DFT results

According to r2SCAN+D4, S₄TaTl₃ (I4̄3m) has a volume of the conventional unit cell (Z = 2) of 466.1 Å³ and a volume per atom of 29.13 Å³.
At the DFT (PBEsol) level, C₂MoSi (R3m) shows a conventional cell volume (hexagonal axes, Z = 3) of 137.8 Å³ and a volume per atom of 11.48 Å³.
At the MS2 level, RuPtGaGe (F-43m) shows a unit cell volume of 226.8 Å³ and a number of formula units Z of 4.
According to r2SCAN meta-GGA, B₂Ga₂O₇Sr (R32) has a cell volume V (hexagonal axes, Z = 3) of 527.0 Å³.
At the r2SCAN meta-GGA level, AgCo₃ (Pmmn) shows a cell volume (8 atoms) of 100.7 Å³.
At the r2SCAN+D3(BJ) level, MoW3S4Se4 (Pm) shows a cell volume V of 231.2 Å³ and a number of formula units Z of 1.
According to HISS, TeTi₂ (P6₃/mmc) has a unit cell volume of 116.9 Å³ and a number of atoms in the cell of 6.
At the r2SCAN+U level, Mg₃NiO₄ (R3̄m) shows a conventional cell volume (hexagonal axes) of 222.0 Å³ and a number of atoms in the cell of 24.
According to PET-OMAD-S (machine-learned potential), FeGaRhZr (F4̄3m) has a unit cell volume of 228.4 Å³ and a number of formula units Z of 4.
At the r2SCAN+rVV10 level, O₆Sb₂TiZn (R3) shows a unit cell volume (hexagonal axes) of 450.9 Å³ and a number of formula units Z of 3.
At the DFT (PBEsol) level, O₂Si (P6₂22) shows a unit cell volume (9 atoms) of 123.7 Å³ and a volume per atom of 13.74 Å³.
According to RPBE, β-BeI₂ (remark: it relaxed far from the starting structure) has a unit cell volume of 4258 Å³ and a number of atoms in the cell of 96.
At the r2SCAN meta-GGA level, La₂Si₃Zn₅ (P4mm) shows a cell volume V (10 atoms) of 186.3 Å³.
According to DFT (PBE), Cd₃Hg₂S₄Se (R3m) has a unit cell volume (hexagonal axes) of 815.5 Å³, a number of formula units Z of 3 and a volume per atom of 27.18 Å³.
According to DFT (PBEsol), TiCo4Al (F-43m) has a volume of the conventional unit cell (24 atoms) of 275.6 Å³.
At the DFT-LDA level, BiITe (P3m1) shows a cell volume (Z = 1) of 106.5 Å³.